Hg2SeS (space group P-4m2) | SevenNet-l3i5 (machine-learned potential) | unit cell volume (4 atoms): 115.7 Å³
W3Ta2Ge (space group R-3m) | WC | unit cell volume (hexagonal axes, Z = 3): 298.7 Å³
Al3Ga2InP6 (space group P3m1) | DFT-PBEsol | unit cell volume: 253.4 Å³ | number of formula units Z: 1
CuAu5 (space group P-3m1) | r²SCAN+SOC | unit cell volume (Z = 1): 99.18 Å³